At the r2SCAN+DMFT at 600 K with no U on the anions level, Y2VO5 (C2/c) shows a photon energy at which an insulator's absorption reaches 5 per μm by DMFT of 4.1 eV, a solar absorptance of a 200 nm film by DMFT of 23 %, an absorption coefficient at 633 nm by DMFT of 2.3 per μm and a reflectance at 633 nm by DMFT of 13 %.